Computed values

a learned potential, harmonic, at constant volume, without any electrons' part, on a structure that the potential relaxed and DFT didn't run on CaSO4 (I-42m) finished: harmonic phonon heat capacity at 298 K calculated with a machine-learned potential = 97.2 J/(mol K) [experiment: CaSO4 (anhydrite, Cmcm): heat capacity 97.65 J/(mol K) (298 K)]